Calculated properties

We ran r2SCAN meta-GGA on K3In2Br5 [I4/mmm] (under biaxial strain of -1.2% in the (100) plane) and found that its lattice parameter c is 32.68 angstrom, its D_calc is 3.471 g/cm3, its mean NN distance is 3.261 angstrom, its shortest In–neighbor distance in the first coordination shell is 3.266 angstrom, its maximum distance from In to its first-shell neighbors is 3.306 angstrom and its strain along the (100) plane normal is 1.130 %.